Simulation summary

r2SCAN run on BiO2 (space group P-1), Cr substituting for Bi (6-fold site), 1 in 12 finished: net μ_spin per cell = 1 Bohr magnetons
optB88-vdW run on Li2Ti3O7 (space group P21/m), Ta substituting for Ti (site 3 of 3), 1 in 12 (remark: doubtful) finished: net μ_spin per cell = 0.334 Bohr magnetons, largest atomic spin magnetic moment = 0.076 Bohr magnetons
PBEsol run on trigonal Zn₂BeMgTe₄ (space group P3m1, #156), substitutional Sb impurity at the Zn site (site 1 of 2), site fraction 1/8 (remark: doubtful: the cell isn't fully relaxed) finished: net μ_spin per cell = 0.883 Bohr magnetons, largest atomic spin magnetic moment = 0.262 Bohr magnetons
r2SCAN run on tetragonal SnHgNa₂Se₄ (space group I4̄, #82), substitutional Ag impurity at the Hg site, site fraction 1/4 finished: net μ_spin per cell = 1 Bohr magnetons, largest atomic spin magnetic moment = 0.202 Bohr magnetons
r²SCAN+D3(BJ)-ATM run on rhombohedral ZnGaInO₄ (space group R3m, #160), substitutional Na impurity at the In site, site fraction 1/7 finished: net μ_spin per cell = 2 Bohr magnetons, largest atomic spin magnetic moment = 0.182 Bohr magnetons
mBEEF run on monoclinic BiAgSrSe₃ (space group P2₁/m, #11), substitutional Hf impurity at the Bi site, site fraction 1/4 (remark: doubtful: the moment doesn't fit the electron count, so bands are partly filled on this k-mesh) finished: net μ_spin per cell = 0.562 Bohr magnetons, largest atomic spin magnetic moment = 0.282 Bohr magnetons
HSE06 run on In4GaAlP6 (space group P3m1), neutral P vacancy (site 4 of 6), 48-atom cell (remark: doubtful) finished: net μ_spin per cell = 0.000 Bohr magnetons, largest atomic spin magnetic moment = 0.000 Bohr magnetons
PBEsol run on cubic GaPdCoTi (space group F4̄3m, #216), substitutional Hg impurity at the Ga site, site fraction 1/8 (remark: doubtful: the cells may be in different spin or electronic states, so their differences needn't come from the stated change) finished: net μ_spin per cell = 0.097 Bohr magnetons
r2SCAN run on orthorhombic Ga₂In₃As₃Sb₂ (space group F222, #22), substitutional Fe impurity at the Ga site, site fraction 1/6 finished: net μ_spin per cell = 4.993 Bohr magnetons, largest atomic spin magnetic moment = 3.565 Bohr magnetons
r2SCAN run on tetragonal CdLi₂SiS₄ (space group I4̄, #82), substitutional vanadium impurity at the Si site, site fraction 1/4 finished: net μ_spin per cell = 1 Bohr magnetons, largest atomic spin magnetic moment = 0.938 Bohr magnetons
r2SCAN run on Sr-åkermanite (MgSr₂Si₂O₇) (space group P4̄2₁m, #113), substitutional Rb impurity at the Sr site, site fraction 1/8 finished: net μ_spin per cell = 1 Bohr magnetons, largest atomic spin magnetic moment = 0.101 Bohr magnetons
r²SCAN+rVV10 run on altaite (PbTe), substitutional Rh impurity at the Pb site, site fraction 1/16 finished: net μ_spin per cell = 1 Bohr magnetons, largest atomic spin magnetic moment = 0.538 Bohr magnetons
r2SCAN run on tetragonal PbTiO3 (space group P4mm), Au substituting for Ti, 1 in 8 finished: net μ_spin per cell = 1 Bohr magnetons, largest atomic spin magnetic moment = 0.521 Bohr magnetons
r2SCAN run on orthorhombic CdGdCsSe₃ (space group Cmcm, #63), substitutional Bi impurity at the Cd site, site fraction 1/6 (remark: doubtful) finished: net μ_spin per cell = 42 Bohr magnetons, largest atomic spin magnetic moment = 7.014 Bohr magnetons
PBEsol run on Cs2PbTe2 (space group C2/c), P substituting for Te, 1 in 12 finished: net μ_spin per cell = 1 Bohr magnetons, largest atomic spin magnetic moment = 0.183 Bohr magnetons
PBEsol run on rhombohedral ReSc₆O₁₂ (space group R3̄, #148), neutral vacant O site (4-fold site), simulation box of 38 atoms finished: net μ_spin per cell = 4 Bohr magnetons, largest atomic spin magnetic moment = 1.225 Bohr magnetons
r2SCAN run on pyrite-type PbO₂, substitutional Ru impurity at the Pb site, site fraction 1/8 (remark: doubtful: the moment doesn't fit the electron count, so bands are partly filled on this k-mesh) finished: net μ_spin per cell = 2.469 Bohr magnetons, largest atomic spin magnetic moment = 1.534 Bohr magnetons
BLYP run on trigonal Y₃Mg₈Ca (space group P3m1, #156), substitutional Ti impurity at the Y site (next to 3 Ca, 12 Mg and 1 Y), site fraction 1/9 (remark: doubtful) finished: net μ_spin per cell = 2.462 Bohr magnetons
SOGGA run on tiemannite (HgSe), substitutional Ta impurity at the Hg site, site fraction 1/16 (remark: doubtful: the moment doesn't fit the electron count, so bands are partly filled on this k-mesh) finished: net μ_spin per cell = 0.748 Bohr magnetons, largest atomic spin magnetic moment = 0.303 Bohr magnetons
r2SCAN run on cubic Zn₄RhSc (space group F4̄3m, #216), substitutional Nb impurity at the Sc site, site fraction 1/4 finished: net μ_spin per cell = 2 Bohr magnetons, largest atomic spin magnetic moment = 1.193 Bohr magnetons
PBEsol run on rhombohedral ZrMgO₃ (space group R3̄, #148), substitutional Li impurity at the Mg site, site fraction 1/8 finished: net μ_spin per cell = 1 Bohr magnetons, largest atomic spin magnetic moment = 0.098 Bohr magnetons
r2SCAN run on infinite-layer NiLaO₂, substitutional Ba impurity at the La site, site fraction 1/8 (remark: doubtful) finished: net μ_spin per cell = 6.596 Bohr magnetons, largest atomic spin magnetic moment = 0.827 Bohr magnetons
LDA run on monoclinic Al₇N₂As₅ (space group Cm, #8), substitutional Cd impurity at the Al site (site 4 of 4), site fraction 1/14 (remark: doubtful) finished: net μ_spin per cell = 0.000 Bohr magnetons, largest atomic spin magnetic moment = 0.000 Bohr magnetons
PBEsol run on ScHf2NbO8 (space group I-4), neutral Sc-on-Hf antisite (8-fold site), 24-atom cell (remark: doubtful: the moment doesn't fit the electron count, so bands are partly filled on this k-mesh) finished: net μ_spin per cell = 0.869 Bohr magnetons, largest atomic spin magnetic moment = 0.078 Bohr magnetons